Computed values

Al8Mn4La (space group I4/mmm) by r²SCAN -> atomic volume 16 Å^3/atom
Rh8Pt2Al (space group C2/m) by r²SCAN -> imaginary part of the interband dielectric function at 0.5 eV 276, imaginary part of the interband dielectric function at 0.75 eV 158, imaginary part of the interband dielectric function at 1 eV 96, imaginary part of the interband dielectric function at 1.25 eV 67, imaginary part of the interband dielectric function at 1.5 eV 49, imaginary part of the interband dielectric function at 2 eV 28
LiNaS (space group P4/nmm), electron carriers by r2SCAN + SOC -> S at carrier concentration 1e+18 cm⁻³ and T = 300 K -355 uV/K, S at carrier concentration 1e+19 cm⁻³ and T = 300 K -170 uV/K, S at carrier concentration 1e+20 cm⁻³ and T = 300 K -49 uV/K
InVF6 (space group R-3) by r2SCAN+U -> 2p-projected electron count per F site in the occupied bands 5.6, mean energy of the filled fluorine 2p states measured from the valence band edge -4.61 eV